Calculated properties

Al3Y (space group Pm-3m), on the lattice of Mg3Y by TM => calculated E_gap 0.00 eV
RuV2B2 (space group P4/mbm, No. 127) by r2SCAN => calculated E_gap 0.00 eV
Ir2SrSi2 (space group I4/mmm, No. 139), uniaxially strained by -3% along [100] by HSEsol => calculated E_gap 0.00 eV
Ta2WMoSe8 (space group P-6m2) by rev-vdW-DF2 => calculated E_gap 0.00 eV
AlYCa3GeTe2O14 (space group C2/m, No. 12) by G0W0 with spin-orbit coupling => calculated E_gap 4.42 eV
Er5Sb3 (space group P63/mcm, No. 193) by r2SCAN+rVV10 (remark: 4f levels left out) => calculated E_gap 0.00 eV
Ga3InP2As2 (space group Cm, No. 8) by evGW0@r2SCAN => calculated E_gap 1.62 eV
ZnSiN2 (space group I-42d, No. 122), pressure: 1.5 GPa by DD-RSH-CAM => calculated E_gap 5.36 eV